r2SCAN predicts that Ca₂Ag₂Au₁₅ in R3̄m has a minimum Au–Au interatomic distance of 2.74 Å, a minimum Ag–Ag interatomic distance of 2.77 Å and a dNN(Ca–Au) of 3.31 Å.
r2SCAN with HSE06 band edges predicts that nitrogen substituting for oxygen in Bi₂O₃ (bismuth oxide) in P2₁/c (at (0.22, 0.05, 0.34) on a 4e lattice site) (remark: further charges may be stable) has a full width at half maximum of the emission band at room temperature for electron capture at charge 0 of 0.47 eV.
PET-MAD-S 1.6+D3(BJ) (machine-learned potential) predicts that La₄SeS₃At₄ in Cm has an arithmetic mean of the Voigt and Reuss shear moduli of 10.34 GPa, a Young's modulus (Voigt–Reuss–Hill average) of 26.61 GPa, a highest Gamma-point phonon wavenumber of the calculated cell of 271.9 cm⁻¹, a LaSAt–LaSeAt mixing energy (R3̄m endmembers as reference) of 3.498 meV per atom and a Hill-averaged Poisson ratio of 0.287.
r2SCAN+rVV10 predicts that C10H10O2 in P-1 has a hole effective mass at 12° from the c axis of 6.8 m0, a hole effective mass along a direction 24° from [110] of 16 m0 and a hole effective mass along [11̄0] of 42 m0.
HSE06 gives Fe₂(PO₄)Cl in C2/c a theoretical band-gap energy of 3.61 eV.
HSE06+SOC gives valence-band holes in C₆H₄AgN₅ in P1̄ a thermoelectric power (TEP) at 900 K with doping of 1e+18 per cubic centimetre of 788 μV/K, a thermoelectric power (TEP) at 900 K with doping of 1e+19 per cubic centimetre of 590 μV/K, a thermoelectric power (TEP) at 900 K with doping of 1e+20 per cubic centimetre of 391 μV/K and a thermoelectric power (TEP) at 900 K with doping of 1e+21 per cubic centimetre of 192 μV/K.
r2SCAN+U predicts that FeIn₂AlO₆ in R3 (temperature: 300 K) has a phonon thermal conductivity (κph) of 11 W/mK, a κL (isotopically pure) of 11 W/mK, a lattice thermal conductivity at a grain size of 100 nm of 5.5 W/mK, a phonon thermal diffusivity of 3.8 mm²/s, a CV of 2.90 MJ/(m³ K) and a heat-capacity-weighted anharmonic phonon linewidth as a percentage of frequency of 1.8.
r2SCAN predicts that Zr₂NiSi in P2₁/m has a magnetization M of 0.00 μ_B/atom.